Computed values

Cd5H2F12 (C2/m), (001) surface; r2SCAN+rVV10; surface semilocal ionisation energy 9.76 eV; surface semilocal electron affinity 5.78 eV
K2Sr8Te9(0001) slab (R-3m); r2SCAN+rVV10; surface semilocal ionisation energy 1.46 eV; surface semilocal electron affinity -0.65 eV